Calculated properties

[r²SCAN] BaCaFe2O5 (space group P4/mmm): mass density = 5.40 g/cm^3, atomization energy per atom = 5.47 eV per atom
[r²SCAN] BaI4 (space group Cm): mass density = 4.50 g/cm^3, formation energy ΔE_cp relative to the most competing phases = 21 meV/atom, atomization energy per atom = 2.65 eV per atom